Crystal & Symmetry & Theory & Result \\
\hline
Zr₂NbN & P6₃/mmc, No. 194 & MS-PBEl & volume of the unit cell 134.7 Å³; number of atoms in the cell 8 \\
SiGe & Imm2, No. 44 & PET-MAD-S 1.6 (machine-learned potential) & unit cell volume 427.9 Å³; number of atoms in the cell 20 \\
rock-salt AmP & - & r2SCAN & volume of the unit cell (Z = 4) 193.2 Å³; volume per atom 24.14 Å³ \\
pyrite-type SiN₂ & - & SCAN+rVV10 & volume of the unit cell 87.15 Å³; number of formula units Z 4 \\
Sr2Mg4Zn3Al & P-4m2 & r2SCAN & volume of the conventional unit cell (10 atoms) 245.5 Å³ \\
Cd3Zn5S8 & P3m1 & PBEsol & unit cell volume 338.6 Å³; number of formula units Z 1 \\
WIr₄Ag₃ & I4/mmm, No. 139 & PBEsol & unit cell volume 241.6 Å³; number of atoms in the cell 16 \\
KAcCl₄ & Fd3̄m, No. 227 & PBEsol & unit-cell volume (96 atoms) 2908 Å³ \\